Simulation summary

Cu4Pd3Sn3 in P3m1 by r²SCAN -> cell volume 176.2 Å³, number of atoms in the cell 10
Ba2Cr2OSe2F2 in I4/mmm by HSE06 (remark: not the ground state) -> cell volume (18 atoms) 354.8 Å³
monoclinic Bi₃K₃O₁₈Ti₄V₂ in P2, monoclinic by r²SCAN -> cell volume (Z = 1) 393.3 Å³
triclinic B₄CuLi₆O₁₀ in P1̄, triclinic by r²SCAN+U -> cell volume 198.2 Å³, number of formula units Z 1
Mg2Au3Cu in Cmmm by r²SCAN -> cell volume (Z = 4) 392.4 Å³, volume per atom 16.35 Å³
rhombohedral ClInSe in R3m, rhombohedral by r²SCAN+rVV10 -> cell volume (hexagonal axes) 239.6 Å³, number of atoms in the cell 9
rhombohedral Mg₅S₄Se in R3m, rhombohedral by PW91 -> cell volume (hexagonal axes) 730.8 Å³, number of formula units Z 3, volume per atom 24.36 Å³
tetragonal Mg-Y-Ag-Au compound Mg₂Y₂AgAu₃ in I4mm, tetragonal by LDA -> cell volume 309.9 Å³, number of atoms in the cell 16
K2NiF4-type O₄Sr₂Ti by HSE06 -> cell volume 189.7 Å³, number of formula units Z 2
tetragonal IOSb in P4/nmm, tetragonal by vdW-DF3-opt2 -> cell volume 139.0 Å³, number of formula units Z 2
orthorhombic strontium calcium titanium oxide SrCaTi₂O₆ in Pmc2₁, orthorhombic by r²SCAN -> cell volume 232.2 Å³, number of atoms in the cell 20
B5PAs2Sb2 in Imm2 by PET-OMat-S (machine-learned potential) -> cell volume 303.8 Å³, number of formula units Z 2